Computed values

1. RbCuFeTe2 (No. 119): DFT (LDA) (remark: not the ground state; doubtful: it includes the strain energy of another functional's geometry) heat of formation -0.20 eV atom⁻¹
2. Ba2SrWS6 (No. 12): DFT (r2SCAN) heat of formation -1.61 eV atom⁻¹
3. NaSnAs (No. 156): hybrid DFT (HSE06) heat of formation -0.36 eV atom⁻¹
4. Pd2AuSbSn (No. 156): DFT (r2SCAN) heat of formation -0.29 eV atom⁻¹
5. Ta2V3Nb (No. 166): revTPSS heat of formation -0.02 eV atom⁻¹
6. Sc5Hf5Sn6 (No. 38): DFT (r2SCAN) heat of formation -0.56 eV atom⁻¹
7. Cs2RuO3 (No. 190): r2SCAN+rVV10 heat of formation -1.43 eV atom⁻¹
8. Mn23B2C4 (Imm2): DFT (r2SCAN) heat of formation -0.04 eV atom⁻¹